{"formula": "V₂CoIr₂CuAl₂", "sg": "P4̄m2", "xc": "r2SCAN", "unscreened Drude plasma frequency ħω_p [eV]": 1.99, "unscreened plasma energy (minimum over polarisation directions) [eV]": 1.82, "lowest volume plasmon energy Ep [eV]": 19.36, "αs (opaque sample) [%]": 47, "fraction of daylight transmitted by a 10-nm-thick film [%]": 23, "spectral width of the indefinite-permittivity range [eV]": 0.00}
{"formula": "K5RbBr6", "sg": "Cm", "xc": "r2SCAN", "shear modulus (VRH average) [GPa]": 7.62, "Young's modulus (Voigt–Reuss–Hill average) [GPa]": 19.59, "enthalpy of mixing ΔH_mix from the R3m end members RbBr and KBr [meV/atom]": 0.607, "ν (Hill average)": 0.285, "speed of sound (longitudinal, polycrystalline) [km/s]": 2.992, "vt (polycrystal) [km/s]": 1.639}
{"formula": "KCaZnF6", "sg": "Imma", "xc": "r2SCAN", "electron DOS mass mde [m0]": 15, "effective density of states in the conduction band at room temperature [cm^-3]": 1.4e+21, "effective mass (holes) [m0]": 3.2, "mdh* [m0]": 4.4, "valence band effective density of states Nv at room temperature [cm^-3]": 2.3e+20, "splitting between the top valence band and the next same-spin band [eV]": 0.15}
{"formula": "CrCo₅", "sg": "P4/mmm", "xc": "MACE-MPA-0 (machine-learned potential)", "second-order elastic constant C44 [GPa]": 141.9, "ν (Hill average)": 0.292, "speed of sound (longitudinal, polycrystalline) [km/s]": 6.260, "vt (polycrystal) [km/s]": 3.395, "θD^el [K]": 509.8}
{"formula": "Pd₂AuZn₂", "sg": "P4/mbm", "xc": "r2SCAN", "N(EF) including spin-orbit coupling [per eV per atom]": 0.29}
{"formula": "Tutton salt Rb₂Mn(SO₄)₂·6H₂O", "xc": "r2SCAN+U shifted to the HSE06 gap", "direct-transition absorption onset at α = 1 × 10⁴ cm⁻¹ [eV]": 7.35, "theoretical absorption threshold measured from the band-gap energy [eV]": 2.05, "direct-transition absorption onset at α = 10 × 10⁴ cm⁻¹ [eV]": 8.84, "α_dir(589 nm) [per μm]": 0.00, "theoretical maximum power conversion efficiency of a 0.5 μm thick solar cell from direct absorption [%]": 0.0}
{"formula": "InSbS₃", "sg": "Pnma", "case": "S antisite on the In site", "xc": "HSE06", "transition level (+/−) above Ev [eV]": 1.45, "transition level (+/−) below Ec [eV]": 0.70}
{"formula": "amorphous Si69La25Zr6 oxide", "xc": "r2SCAN+rVV10", "remark": "a learned potential made the glass", "harmonic vibrational heat capacity per unit mass at 100 K [J/g·K]": 0.215, "harmonic vibrational heat capacity per unit mass at 150 K [J/g·K]": 0.319, "harmonic vibrational heat capacity per unit mass at 200 K [J/g·K]": 0.402, "harmonic vibrational heat capacity per unit mass at 250 K [J/g·K]": 0.469, "harmonic vibrational heat capacity per unit mass at room temperature [J/g·K]": 0.524, "harmonic vibrational heat capacity per unit mass at 400 K [J/g·K]": 0.605}